Calculated properties

With DFT (r2SCAN), we obtain for O6SrTeZr (P312) an isochoric heat capacity C_V at T = 50 K of 31.5 J/(mol K), an isochoric heat capacity C_V at T = 100 K of 72.0 J/(mol K), an isochoric heat capacity C_V at T = 200 K of 133.2 J/(mol K), an isochoric heat capacity C_V at T = 298 K of 169.2 J/(mol K), an isochoric heat capacity C_V at T = 600 K of 207.0 J/(mol K) and an isochoric heat capacity C_V at T = 1000 K of 217.8 J/(mol K).
With DFT (r2SCAN), we obtain for Cu3S3SeV (R3m) an isochoric heat capacity C_V at T = 50 K of 45.6 J/(mol K), an isochoric heat capacity C_V at T = 100 K of 101.6 J/(mol K), an isochoric heat capacity C_V at T = 200 K of 158.4 J/(mol K), an isochoric heat capacity C_V at T = 298 K of 178.4 J/(mol K), an isochoric heat capacity C_V at T = 600 K of 193.6 J/(mol K) and an isochoric heat capacity C_V at T = 1000 K of 197.6 J/(mol K).
With DFT (r2SCAN), we obtain for O4SnSr2 (Pbam) an isochoric heat capacity C_V at T = 50 K of 23.8 J/(mol K), an isochoric heat capacity C_V at T = 100 K of 65.1 J/(mol K), an isochoric heat capacity C_V at T = 200 K of 120.4 J/(mol K), an isochoric heat capacity C_V at T = 298 K of 144.2 J/(mol K), an isochoric heat capacity C_V at T = 600 K of 165.9 J/(mol K) and an isochoric heat capacity C_V at T = 1000 K of 171.5 J/(mol K).
With r2SCAN+rVV10, we obtain for N2O6Pt (P21/c) an isochoric heat capacity C_V at T = 50 K of 28.8 J/(mol K), an isochoric heat capacity C_V at T = 100 K of 63.0 J/(mol K), an isochoric heat capacity C_V at T = 200 K of 106.2 J/(mol K), an isochoric heat capacity C_V at T = 298 K of 134.1 J/(mol K), an isochoric heat capacity C_V at T = 600 K of 183.6 J/(mol K) and an isochoric heat capacity C_V at T = 1000 K of 206.1 J/(mol K).
Calculations on ordered In0.125Al0.875N (Cm) with DFT (r2SCAN) yield an isochoric heat capacity C_V at T = 50 K of 1.6 J/(mol K), an isochoric heat capacity C_V at T = 100 K of 7.2 J/(mol K), an isochoric heat capacity C_V at T = 200 K of 20.8 J/(mol K), an isochoric heat capacity C_V at T = 298 K of 31.2 J/(mol K), an isochoric heat capacity C_V at T = 600 K of 43.6 J/(mol K) and an isochoric heat capacity C_V at T = 1000 K of 47.4 J/(mol K).
With r2SCAN+U, we obtain for pyrochlore Mn2O7Y2 an isochoric heat capacity C_V at T = 50 K of 21 J/(mol K), an isochoric heat capacity C_V at T = 100 K of 68 J/(mol K), an isochoric heat capacity C_V at T = 200 K of 155 J/(mol K), an isochoric heat capacity C_V at T = 298 K of 204 J/(mol K), an isochoric heat capacity C_V at T = 600 K of 253 J/(mol K) and an isochoric heat capacity C_V at T = 1000 K of 266 J/(mol K).
With r2SCAN+rVV10, we obtain for P2Pd3S2Se6 (P-3m1) an isochoric heat capacity C_V at T = 50 K of 99 J/(mol K), an isochoric heat capacity C_V at T = 100 K of 191 J/(mol K), an isochoric heat capacity C_V at T = 200 K of 266 J/(mol K), an isochoric heat capacity C_V at T = 298 K of 292 J/(mol K), an isochoric heat capacity C_V at T = 600 K of 315 J/(mol K) and an isochoric heat capacity C_V at T = 1000 K of 321 J/(mol K).
Calculations on Na3Sr3GaP4 (P63mc) with r2SCAN+rVV10 yield an isochoric heat capacity C_V at T = 50 K of 81 J/(mol K), an isochoric heat capacity C_V at T = 100 K of 175 J/(mol K), an isochoric heat capacity C_V at T = 200 K of 241 J/(mol K), an isochoric heat capacity C_V at T = 298 K of 258 J/(mol K), an isochoric heat capacity C_V at T = 600 K of 271 J/(mol K) and an isochoric heat capacity C_V at T = 1000 K of 273 J/(mol K).
Calculations on CdI2-type I2Mn with r2SCAN+U+rVV10 yield an isochoric heat capacity C_V at T = 50 K of 42.0 J/(mol K), an isochoric heat capacity C_V at T = 100 K of 62.7 J/(mol K), an isochoric heat capacity C_V at T = 200 K of 71.4 J/(mol K), an isochoric heat capacity C_V at T = 298 K of 73.2 J/(mol K), an isochoric heat capacity C_V at T = 600 K of 74.4 J/(mol K) and an isochoric heat capacity C_V at T = 1000 K of 74.7 J/(mol K).
With DFT (r2SCAN), we obtain for rhombohedral CNi3 an isochoric heat capacity C_V at T = 50 K of 15.2 J/(mol K), an isochoric heat capacity C_V at T = 100 K of 43.2 J/(mol K), an isochoric heat capacity C_V at T = 200 K of 69.2 J/(mol K), an isochoric heat capacity C_V at T = 298 K of 81.2 J/(mol K), an isochoric heat capacity C_V at T = 600 K of 94.0 J/(mol K) and an isochoric heat capacity C_V at T = 1000 K of 97.6 J/(mol K).
With r2SCAN+rVV10, we obtain for AuCsSe3 (C2/c) an isochoric heat capacity C_V at T = 50 K of 70.5 J/(mol K), an isochoric heat capacity C_V at T = 100 K of 99.5 J/(mol K), an isochoric heat capacity C_V at T = 200 K of 116.5 J/(mol K), an isochoric heat capacity C_V at T = 298 K of 121.0 J/(mol K), an isochoric heat capacity C_V at T = 600 K of 123.5 J/(mol K) and an isochoric heat capacity C_V at T = 1000 K of 124.5 J/(mol K).
With r2SCAN+rVV10, we obtain for ZnIn2Se3S (P1) an isochoric heat capacity C_V at T = 50 K of 63.0 J/(mol K), an isochoric heat capacity C_V at T = 100 K of 115.5 J/(mol K), an isochoric heat capacity C_V at T = 200 K of 154.0 J/(mol K), an isochoric heat capacity C_V at T = 298 K of 164.5 J/(mol K), an isochoric heat capacity C_V at T = 600 K of 172.2 J/(mol K) and an isochoric heat capacity C_V at T = 1000 K of 173.6 J/(mol K).